Simulation summary

Within r2SCAN, GaGe<sub>2</sub>P in I-42d, #122 is found to have a lowest optical-branch frequency at the BZ center (negative for an imaginary mode) of 84.03 cm⁻¹, a lattice thermal conductivity (κ<sub>xx</sub> + κ<sub>yy</sub> + κ<sub>zz</sub>)/3 at 300 K of 28.19 W/mK, a basal-plane (⊥ c) lattice thermal conductivity at T = 300 K of 29.32 W/mK, a c-axis lattice thermal conductivity at 300 K of 25.92 W/mK and an average lattice thermal conductivity of the isotopically pure crystal at 300 K of 30.13 W/mK.
Within AM05, AgSr<sub>2</sub> in Pnnm, #58 is found to have a lowest optical-branch frequency at the BZ center (negative for an imaginary mode) of 33.80 cm⁻¹.
WRu3Al2 in P4/mmm (+2% biaxial strain in the (100) plane) was studied in optB88-vdW, where its lowest optical-branch frequency at the BZ center (negative for an imaginary mode) equals 97.69 cm⁻¹.
Within SevenNet-l3i5 (machine-learned potential), ZnPdZr<sub>4</sub> in Cmmm, #65 is found to have a lowest optical-branch frequency at the BZ center (negative for an imaginary mode) of 62.48 cm⁻¹.